Computed values

r2SCAN+rVV10 predicts that C₁₈H₁₆ (space group P2₁/c) has a formation enthalpy of 0.0 eV atom⁻¹. HSE06 predicts that a neutral Se vacancy (next to 1 Ag and 3 Mo) in Mo6AgSe8 (space group R-3) (30-atom cell, from the pure elements) (remark: doubtful: it includes the strain energy of another functional's geometry) has a formation energy E_f of 2.4 eV.